{"formula": "CaKRb₃Cl₆", "sg": "R-3c, #167", "xc": "r2SCAN+rVV10", "occupation n_4p per Rb atom": 6.0, "occupied Rb 4p band center relative to the valence band maximum [eV]": -8.23, "occupation n_3p per K atom": 6.0, "occupied K 3p band center relative to the valence band maximum [eV]": -11.04, "occupation n_3p per Cl atom": 5.8, "occupied Cl 3p band center relative to the valence band maximum [eV]": -0.67}